Calculated properties

crystal, symmetry, theory, result
Ce2CrMoO6, P21/c, DFT (r2SCAN), cell volume V 246.4 Å³; number of formula units Z 2
SrCoF5, #15, PBE+U, cell volume V 460.3 Å³; number of formula units Z 4; volume per atom 16.44 Å³
EuCuOSe, #129, DFT (r2SCAN), cell volume V (8 atoms) 140.6 Å³
MgGeSeCl2, #156, DFT (r2SCAN), cell volume V 130.7 Å³; number of formula units Z 1
AgTaNb2W4, #12, PET-OMat-S (machine-learned potential), cell volume V (16 atoms) 272.3 Å³
In2AlAsSb2, #119, r2SCAN+rVV10, cell volume V 366.6 Å³; number of formula units Z 2
YScTaNbO8, P2, DFT (r2SCAN), cell volume V (Z = 1) 146.0 Å³
Lu6Se5, #12, DFT (r2SCAN), cell volume V (22 atoms) 511.2 Å³
Cs2Bi2Ta2WO12, #12, r2SCAN+rVV10, cell volume V (38 atoms) 638.0 Å³; volume per atom 16.79 Å³
CsNaMg2As2, #99, PET-OMat-S (machine-learned potential), cell volume V 178.8 Å³; number of atoms in the cell 6
LaYb3H9, #156, DFT (r2SCAN), cell volume V (39 atoms) 461.4 Å³
InCuSn, #139, PET-MAD-S 1.6 (machine-learned potential), cell volume V 252.6 Å³; number of formula units Z 4
Sb2Se2S, #166, r2SCAN+rVV10, cell volume V (hexagonal axes) 392.7 Å³; number of formula units Z 3
Hg3MoO6, #160, r2SCAN+D4, "cell volume V (hexagonal axes, 30 atoms) 482.1 Å³"
Li2Ga2O3Te, #5, DFT-PBEsol, cell volume V 274.0 Å³; number of atoms in the cell 16
CaIrZnIn, C2/m, DFT (r2SCAN), cell volume V 334.4 Å³; number of atoms in the cell 16